First-principles data

compound & space group & functional & wavelength at the reflectance minimum [nm] & reflectance R(λ$_{dip}$) [%] \\
\hline
Al1 Ba1 Sn1 & Pnma, No. 62 & r²SCAN & 630 & 43 \\
Ta2VRu & P4/mmm & r²SCAN & 520 & 51 \\
YSc2InO & P4/mmm & r²SCAN & 580 & 51 \\
La3 Pt4 Sn4 & Immm, No. 71 & r²SCAN & 450 & 36 \\